Simulation summary

Within DFT-PBEsol, Al<sub>2</sub>PSb in Pmm2, orthorhombic is found to have a cell volume V of 294.0 Å³ and a number of formula units Z of 3.

Within MACE-MPA-0 (machine-learned potential), Al5SbP3As in P1 is found to have a cell volume V (10 atoms) of 226.9 Å³.

AgLu<sub>2</sub>AsSe<sub>2</sub> in I-4m2, tetragonal was studied in r2SCAN+SOC, where its cell volume V equals 358.4 Å³ and its number of formula units Z equals 2.

PdInO<sub>2</sub> in P6<sub>3</sub>/mmc, hexagonal was studied in DFT-PBEsol, where its cell volume V (8 atoms) equals 110.9 Å³.

Sn2Si2CGe3 in Pm was studied in SevenNet-0 (machine-learned potential), where its cell volume V (8 atoms) equals 175.9 Å³.

NbCoCuAl in F-43m, cubic was studied in TPSS, where its cell volume V (16 atoms) equals 212.9 Å³.

Ta<sub>2</sub>PtAg<sub>3</sub> in R-3m, rhombohedral was studied in DFT-r2SCAN, where its cell volume V (hexagonal axes, 18 atoms) equals 308.7 Å³.

Within CHGNet 0.3.0 (machine-learned potential), wurtzite cadmium monoxide is found to have a cell volume V of 68.41 Å³ and a number of atoms in the cell of 4.

PdAu3Zn4 in P4/mmm was studied in N12, where its cell volume V (8 atoms) equals 121.7 Å³.

IrCoNiPdSi<sub>8</sub> in R3m, rhombohedral was studied in r2SCAN+rVV10, where its cell volume V (hexagonal axes, Z = 3) equals 504.3 Å³.

Within r2SCAN+rVV10, (NO)<sub>2</sub>(B<sub>2</sub>F<sub>7</sub>)(BF<sub>4</sub>) in C2, monoclinic is found to have a cell volume V (Z = 2) of 436.3 Å³ and a volume per atom of 12.12 Å³.

CsLiZrF<sub>6</sub> in P312, trigonal was studied in MS-PBEl, where its cell volume V equals 179.5 Å³, its number of formula units Z equals 1 and its volume per atom equals 19.95 Å³.

Within WC, Rb<sub>2</sub>SrSe<sub>2</sub>O<sub>8</sub> in R-3m, rhombohedral is found to have a cell volume V (hexagonal axes) of 630.8 Å³ and a number of atoms in the cell of 39.

Within DFT-PBEsol, Si<sub>5</sub>C in I-4m2, tetragonal is found to have a cell volume V (12 atoms) of 195.8 Å³.

33R-SiC in R3m was studied in DFT-r2SCAN, where its cell volume V (hexagonal axes) equals 681.9 Å³ and its number of atoms in the cell equals 66.

rock-salt RbBr in Fm-3m was studied in DFT-r2SCAN, where its cell volume V (Z = 4) equals 332.3 Å³.